With r²SCAN, we obtain for VCo7 (space group Fm-3m, No. 225) a bulk modulus of 179 GPa.